Calculated properties

formula; functional; vibrational free energy (50 K) [meV/atom]; vibrational free energy (100 K) [meV/atom]; vibrational free energy (200 K) [meV/atom]; vibrational free energy (298 K) [meV/atom]; vibrational free energy (600 K) [meV/atom]; vibrational free energy (1000 K) [meV/atom]
1T-PtSe2; r2SCAN+rVV10; 30; 26; 7; -23; -157; -396